Simulation summary

* KLi2SbS4 in No. 121: HSE06 hybrid DFT theoretical band gap 3.29 eV